lithium scandium indium chloride (LiScIn2Cl6) (Fm-3m) | an independent-particle absorption spectrum (r2SCAN+rVV10, shifted to HSE06's gap) | birefringence at 589 nm 0.000 | 589 nm refractive index 2.09 | calculated absorption onset offset E_onset − Eg 0.32 eV
MoSi2P4 (P63/mmc) | an independent-particle absorption spectrum (r2SCAN+rVV10, shifted to HSE06's gap) | birefringence at 589 nm 0.040 | 589 nm refractive index 3.72 | calculated absorption onset offset E_onset − Eg 0.05 eV
AsSeI (Pmn21), gap: own, wavelength: 589, thickness: 500 | DFT (r2SCAN) | birefringence at 589 nm 2.063
tin niobium oxide (Sn2Nb2O7) (I41) | an independent-particle absorption spectrum (r2SCAN, shifted to HSE06's gap) | birefringence at 589 nm 0.026 | 589 nm refractive index 3.10 | calculated absorption onset offset E_onset − Eg 0.02 eV
Hg3Ta2O2F8 (P-1) | an independent-particle absorption spectrum (r2SCAN+rVV10, shifted to HSE06's gap) | birefringence at 589 nm 1.779 | 589 nm refractive index 2.59 | calculated absorption onset offset E_onset − Eg 0.03 eV
copper gallium titanium oxide (CuGa5Ti2O12) (Pbam) | an independent-particle absorption spectrum (r2SCAN, shifted to HSE06's gap) | birefringence at 589 nm 0.138 | 589 nm refractive index 2.14 | calculated absorption onset offset E_onset − Eg 0.78 eV
RaTeI (Pnma) | an independent-particle absorption spectrum (r2SCAN+rVV10, shifted to HSE06's gap) | birefringence at 589 nm 1.671 | 589 nm refractive index 3.36 | calculated absorption onset offset E_onset − Eg 0.58 eV
BaTe2O6 (P312) | an independent-particle absorption spectrum (r2SCAN+rVV10, shifted to HSE06's gap) | birefringence at 589 nm 0.150 | 589 nm refractive index 2.13 | calculated absorption onset offset E_onset − Eg 0.41 eV
sodium copper sulfide (NaCuS) (Pnma) | an independent-particle absorption spectrum (r2SCAN+rVV10, shifted to HSE06's gap) | birefringence at 589 nm 0.666 | 589 nm refractive index 2.29 | calculated absorption onset offset E_onset − Eg 0.28 eV
silver iodide (Ag3I5) (C2) | an independent-particle absorption spectrum (r2SCAN+rVV10, shifted to HSE06's gap) | birefringence at 589 nm 2.098 | calculated absorption onset offset E_onset − Eg 0.01 eV
Sr2AgPBr2 (R-3m) | an independent-particle absorption spectrum (r2SCAN+rVV10, shifted to HSE06's gap) | birefringence at 589 nm 0.551 | 589 nm refractive index 2.71 | calculated absorption onset offset E_onset − Eg 0.05 eV
TiNbSbO6 (P-1) | an independent-particle absorption spectrum (r2SCAN, shifted to HSE06's gap) | birefringence at 589 nm 0.125 | 589 nm refractive index 2.45 | calculated absorption onset offset E_onset − Eg 0.03 eV
B1 SrTe | an independent-particle absorption spectrum (r2SCAN, shifted to HSE06's gap) | birefringence at 589 nm 0.000 | 589 nm refractive index 2.46 | calculated absorption onset offset E_onset − Eg 0.80 eV [expt.: refractive index 2.408 (at 589 nm)]
SiBr2Cl4 (P1) | an independent-particle absorption spectrum (r2SCAN+rVV10, shifted to HSE06's gap) | birefringence at 589 nm 2.226 | 589 nm refractive index 2.62 | calculated absorption onset offset E_onset − Eg 0.01 eV
HgAsO3 (P-31m) | an independent-particle absorption spectrum (r2SCAN, shifted to HSE06's gap) | birefringence at 589 nm 0.348 | 589 nm refractive index 2.09 | calculated absorption onset offset E_onset − Eg 0.36 eV
BrF3 (Cmc21) | an independent-particle absorption spectrum (r2SCAN, shifted to HSE06's gap) | birefringence at 589 nm 0.529 | 589 nm refractive index 1.74 | calculated absorption onset offset E_onset − Eg 0.61 eV